{"compound": "ScRh₂Sn", "space_group": "No. 123", "method": "r²SCAN", "volume of the conventional unit cell [Å³]": 65.95, "number of atoms in the cell": 4}
{"compound": "HfZrNi₆", "space_group": "No. 194", "method": "r²SCAN", "volume of the conventional unit cell [Å³]": 203.0, "number of formula units Z": 2}
{"compound": "Ba₂Cu₂I", "space_group": "No. 187", "method": "r2SCAN+rVV10", "volume of the conventional unit cell (5 atoms) [Å³]": 159.6}
{"compound": "Mn₂BeB₂", "space_group": "No. 63", "method": "r²SCAN", "volume of the conventional unit cell [Å³]": 171.2, "number of formula units Z": 4}
{"compound": "Y₆WO₁₂", "space_group": "No. 148", "method": "r²SCAN", "volume of the conventional unit cell (hexagonal axes, Z = 3) [Å³]": 770.1, "volume per atom [Å³]": 13.51}
{"compound": "Cd₄HgSe₂Te₃", "space_group": "No. 160", "method": "r²SCAN", "volume of the conventional unit cell (hexagonal axes) [Å³]": 980.6, "number of formula units Z": 3}
{"compound": "diaspore (HAlO2)", "space_group": "Pnma", "method": "MACE-MPA-0 (machine-learned potential)", "volume of the conventional unit cell (Z = 4) [Å³]": 121.8, "volume per atom [Å³]": 7.613}
{"compound": "V₃Ir₂", "space_group": "No. 123", "method": "BLYP", "volume of the conventional unit cell [Å³]": 144.0, "number of atoms in the cell": 10}
{"compound": "As₂Sb₂Se₃Te₃", "space_group": "No. 8", "method": "rev-vdW-DF2", "volume of the conventional unit cell [Å³]": 568.5, "number of formula units Z": 2}
{"compound": "C₁₂H₁₄BrCuN₂", "space_group": "No. 2", "method": "r2SCAN+rVV10", "volume of the conventional unit cell [Å³]": 584.4, "number of formula units Z": 2, "volume per atom [Å³]": 9.740}
{"compound": "Ra₂MnNpO₆", "space_group": "No. 225", "method": "r2SCAN+U", "volume of the conventional unit cell (40 atoms) [Å³]": 620.8}
{"compound": "Ag₇ZrF₁₅", "space_group": "No. 8", "method": "r²SCAN", "volume of the conventional unit cell [Å³]": 656.4, "number of formula units Z": 2}
{"compound": "RuIrP", "space_group": "No. 216", "method": "r²SCAN", "volume of the conventional unit cell (Z = 4) [Å³]": 169.0}
{"compound": "Ta₂MoZn", "space_group": "No. 225", "method": "GGA-PBE", "volume of the conventional unit cell [Å³]": 266.6, "number of formula units Z": 4}
{"compound": "CdPb₃S₃Se", "space_group": "No. 47", "method": "GGA-PBEsol", "volume of the conventional unit cell (8 atoms) [Å³]": 198.9}
{"compound": "Y2RhGa3", "space_group": "Cm", "method": "r2SCAN+rVV10", "volume of the conventional unit cell (Z = 2) [Å³]": 233.3, "volume per atom [Å³]": 19.44}
{"compound": "Ba₂HfOS₃", "space_group": "No. 71", "method": "r2SCAN+D3(BJ)", "volume of the conventional unit cell [Å³]": 335.1, "number of atoms in the cell": 14, "volume per atom [Å³]": 23.94}
{"compound": "MgCdZn₂Te₄", "space_group": "No. 82", "method": "r²SCAN", "volume of the conventional unit cell [Å³]": 502.7, "number of formula units Z": 2}
{"compound": "SrRu₂O₆", "space_group": "No. 162", "method": "PET-OMAD-S (machine-learned potential)", "volume of the conventional unit cell [Å³]": 121.1, "number of atoms in the cell": 9}
{"compound": "Al", "space_group": "Fm-3m", "method": "WC", "volume of the conventional unit cell [Å³]": 64.91, "number of atoms in the cell": 4}
{"compound": "CuSc₂AlO₅", "space_group": "No. 156", "method": "r2SCAN+rVV10", "volume of the conventional unit cell (9 atoms) [Å³]": 102.6}
{"compound": "Y₂Ag₄Ga₃Si", "space_group": "No. 38", "method": "r²SCAN", "volume of the conventional unit cell (Z = 2) [Å³]": 384.5}
{"compound": "HfTaB₄", "space_group": "No. 71", "method": "BEEF-vdW", "volume of the conventional unit cell [Å³]": 114.5, "number of formula units Z": 2, "volume per atom [Å³]": 9.542}
{"compound": "ordered Sr₀.₅Ca₀.₅PdAl₂", "space_group": "No. 38", "method": "r²SCAN", "volume of the conventional unit cell [Å³]": 341.9, "number of atoms in the cell": 16, "volume per atom [Å³]": 21.37}